According to SG4, yttrium tin germanide (Y₃Sn₃Ge) in Cmcm (remark: doubtful: the cell and its end members may not have kept one structure) has an alloy formation enthalpy from the Cmcm parent compounds Y₃Ge₄ and Y₃Sn₄ of 41.94 meV/atom.